With r2SCAN+rVV10, we obtain for triclinic C₁₄H₁₁NO₂ (P1̄, no. 2) a density-of-states mass of conduction electrons of 7.9 m0, a 300 K effective density of conduction-band states N_C of 5.6e+20 per cm³, an energy difference between the first and second conduction bands of 0.21 eV, an effective hole mass of 7.3 m0, a valence band DOS mass of 9.1 m0 and an effective valence band density of states (300 K) of 6.9e+20 per cm³.

With r2SCAN, we obtain for hexagonal Y₃CuGeS₇ (P6₃, no. 173) a maximum thickness-shear electromechanical coupling coefficient k² of 28.3 %, a maximum effective transverse piezoelectric coefficient e_31,f of 1.88 C m⁻² and a maximum piezoelectric energy-harvesting figure of merit (FOM) of 17.4 GPa.

With ωB97X, we obtain for monoclinic AgBS₂ (C2/c, no. 15) (ε_biax = -3% in the (001) plane, all other strains zero) a computed smallest direct gap of 7.515 eV.

Calculations on orthorhombic Pr₄O₃I₄ (Pmm2, no. 25) with r2SCAN+rVV10 yield a nearest-neighbour Pr–O distance of 2.35 Å and a nearest-neighbour Pr–I distance of 3.40 Å.

With r2SCAN+rVV10, we obtain for triclinic C₁₈H₁₆CoN₆O₂S₂ (P1̄, no. 2) an occupation n_2p per N atom of 3.3, a normalized first moment of the occupied N 2p projected density of states about the VBM of -4.95 eV, an occupation n_1s per H atom of 0.6, a normalized first moment of the occupied H 1s projected density of states about the VBM of -6.46 eV, an occupation n_3p per S atom of 4.3 and a normalized first moment of the occupied S 3p projected density of states about the VBM of -2.29 eV.

With PBEsol, we obtain for KYTe2 (P-3m1) a static k value of 13.5.

Calculations on triclinic CaBi₆V₄O₂₀ (P1̄, no. 2) with r2SCAN yield a K/μ of 1.65, a speed of longitudinal sound waves of 3.74 km/s, a transverse wave speed c_T of 2.16 km/s, a Debye sound velocity v_D of 2.40 km/s, a θ_Debye of 292 K and a κ_min of 0.75 W/(m K).

Calculations on Ca3YAl8 (R3m) with r2SCAN yield a L* of 80, a CIELAB red-green coordinate a* of -3, a b* (CIELAB color) of -4 and a CIELAB chroma C* of 5.

With r2SCAN, we obtain for the (010) surface plane of orthorhombic MnFe₂Co₈Ni (Cmm2, no. 35) (10.5 Å thick layer) a magnetic moment per atom of 2.02 μB per atom.

With r2SCAN, we obtain for monoclinic NiPt₆Si₂ (C2/m, no. 12) a ħω_p of 4.63 eV, an rms Fermi velocity ⟨v_F²⟩^(1/2) of 5.06 ×10⁵ m/s, a bulk resistivity × electron mean free path of 12.7 ×10⁻¹⁶ Ω m², a smallest principal plasma frequency of 4.17 eV, a largest intraband plasma frequency of 4.98 eV and a resistivity × MFP along the best axis of 10.9 ×10⁻¹⁶ Ω m².

Calculations on tetragonal URh₂B₂C (I4/mmm, no. 139) with r2SCAN yield a magnetic moment per atom of 0.00 μB per atom.

Calculations on cubic Mg₃Pd₂Ga (Fd3̄m, no. 227) with r2SCAN yield a shear modulus of 42.3 GPa, a Young modulus of 110 GPa, a Poisson's ratio of 0.30, a theoretical density of 5.68 g/cm^3, a bulk modulus of 90.8 GPa and a universal elastic anisotropy index of 0.26.